TaAl2 [#123] by PBEsol => mean atomic volume 21 Å³/atom
MgSe0.511Te0.489 [#216], randomly substituted solid solution by r²SCAN+rVV10 => mean atomic volume 29 Å³/atom
SrCaMg2Ni [#123] by r2SCAN => mean atomic volume 28 Å³/atom
Mg2Al2Si6C7O3 [#164] by r²SCAN+rVV10 => mean atomic volume 10 Å³/atom
V2BS [#194] by PBEsol => mean atomic volume 11 Å³/atom
BiIn7Sb2Te6 [#1] by HSE06 => mean atomic volume 36 Å³/atom
PuS2O9 [P-1] by r²SCAN+U => mean atomic volume 14 Å³/atom
Ca2BiVO6 [#36] by r2SCAN => mean atomic volume 15 Å³/atom
K2Ag2Au [#71] by r2SCAN => mean atomic volume 28 Å³/atom
Zr5Pt3C [P63/mcm] by r2SCAN => mean atomic volume 18 Å³/atom
La4AgZn2Al [#12], R-3m ordered phase by PBEsol => mean atomic volume 26 Å³/atom
Ti3VAl2N2 [#156] by r2SCAN => mean atomic volume 13 Å³/atom